Computed values

HSE06 hybrid DFT predicts that tetragonal CdZnSi$_{2}$As$_{4}$ (space group I$\bar{4}$) has a valence-band N$_{v}$*K* at the HSE06 level of 1.0, a HSE06 hole effective mass along the lightest direction of 0.35 m_e, a m$_{h}$* in the heaviest direction (HSE06) of 0.50 m_e, a min[E$_{VB1}$(k) − E$_{VB2}$(k)] for the top two valence bands near the VBM (HSE06) of 0.03 eV, an assured hole Fermi surface complexity factor (HSE06) of 1.0 and an assured HSE06 hole DOS effective mass of 0.43 m_e.